First-principles data

Calculations on Fe2Rh6B (Fm-3m) with r²SCAN yield a 3d orbital population per Fe atom (occupied states) of 6.3, an occupied Fe 3d band center relative to the Fermi level of -3.94 eV, a 4d orbital population per Rh atom (occupied states) of 8.3, an occupied Rh 4d band center relative to the Fermi level of -2.96 eV, a 2p orbital population per B atom (occupied states) of 2.4 and an occupied B 2p band center relative to the Fermi level of -5.35 eV.

With r²SCAN, we obtain for Nb2W3Mo4 (P-3m1) a 4d orbital population per Nb atom (occupied states) of 4.2, an occupied Nb 4d band center relative to the Fermi level of -2.57 eV, a 5d orbital population per W atom (occupied states) of 4.8, an occupied W 5d band center relative to the Fermi level of -2.74 eV, a 4d orbital population per Mo atom (occupied states) of 5.2 and an occupied Mo 4d band center relative to the Fermi level of -2.59 eV.

Calculations on Ir1 Si3 Sm1 (I4mm) with r²SCAN yield a 5d orbital population per Sm atom (occupied states) of 2.3, an occupied Sm 5d band center relative to the Fermi level of -3.48 eV, a 5d orbital population per Ir atom (occupied states) of 8.1, an occupied Ir 5d band center relative to the Fermi level of -4.04 eV, a 3p orbital population per Si atom (occupied states) of 2.7 and an occupied Si 3p band center relative to the Fermi level of -4.38 eV.

Calculations on C<sub>15</sub>H<sub>23</sub>NO (C2) with r2SCAN+rVV10 yield a 2p orbital population per N atom (occupied states) of 3.5 and a N 2p-band center vs. VBM (occupied states) of -3.20 eV.

Calculations on Au1 C1 Hf3 N1 (P-3m1) with r²SCAN yield a 5d orbital population per Hf atom (occupied states) of 2.7, an occupied Hf 5d band center relative to the Fermi level of -3.45 eV, a 5d orbital population per Au atom (occupied states) of 9.5, an occupied Au 5d band center relative to the Fermi level of -4.94 eV, a 2p orbital population per C atom (occupied states) of 3.4 and an occupied C 2p band center relative to the Fermi level of -3.32 eV.

Calculations on Na3U2PuN6 (C2/m) with r²SCAN yield a 5f orbital population per Pu atom (occupied states) of 4.9, a Pu 5f-band center vs. VBM (occupied states) of -1.61 eV, a 2p orbital population per N atom (occupied states) of 3.8 and a N 2p-band center vs. VBM (occupied states) of -2.99 eV.

With r²SCAN, we obtain for K1 O6 Ra2 Re1 (P2<sub>1</sub>/c) a 3p orbital population per K atom (occupied states) of 5.9, a K 3p-band center vs. VBM (occupied states) of -11.31 eV, a 5d orbital population per Re atom (occupied states) of 3.8, a Re 5d-band center vs. VBM (occupied states) of -4.45 eV, a 2p orbital population per O atom (occupied states) of 5.1 and an O 2p-band center vs. VBM (occupied states) of -1.79 eV.

With r²SCAN, we obtain for YPt2Sn (Cmcm) a 5p orbital population per Sn atom (occupied states) of 2.7 and an occupied Sn 5p band center relative to the Fermi level of -3.68 eV.

Calculations on Al4 Au2 Ca1 (Pnma) with r²SCAN yield a 5d orbital population per Au atom (occupied states) of 9.5, an occupied Au 5d band center relative to the Fermi level of -5.94 eV, a 3p orbital population per Al atom (occupied states) of 2.4 and an occupied Al 3p band center relative to the Fermi level of -3.38 eV.

With r2SCAN+rVV10, we obtain for C<sub>4</sub>H<sub>8</sub>Br<sub>2</sub>N<sub>4</sub> (P2<sub>1</sub>/c) a 2p orbital population per C atom (occupied states) of 2.7, a C 2p-band center vs. VBM (occupied states) of -5.84 eV, a 1s orbital population per H atom (occupied states) of 0.6, a H 1s-band center vs. VBM (occupied states) of -6.49 eV, a 2p orbital population per N atom (occupied states) of 3.3 and a N 2p-band center vs. VBM (occupied states) of -5.61 eV.

With r²SCAN, we obtain for Al1 Cr1 Rh1 Ti1 (F-43m) a 3d orbital population per Ti atom (occupied states) of 2.8, an occupied Ti 3d band center relative to the Fermi level of -2.47 eV, a 3d orbital population per Cr atom (occupied states) of 5.2, an occupied Cr 3d band center relative to the Fermi level of -2.25 eV, a 4d orbital population per Rh atom (occupied states) of 8.3 and an occupied Rh 4d band center relative to the Fermi level of -3.71 eV.

With r²SCAN, we obtain for Se6 Ta3 Y1 (P6<sub>3</sub>22) a 4d orbital population per Y atom (occupied states) of 1.8, a 5d orbital population per Ta atom (occupied states) of 4.1, a Ta 5d-band center vs. VBM (occupied states) of -3.19 eV, a 4p orbital population per Se atom (occupied states) of 4.4 and a Se 4p-band center vs. VBM (occupied states) of -4.34 eV.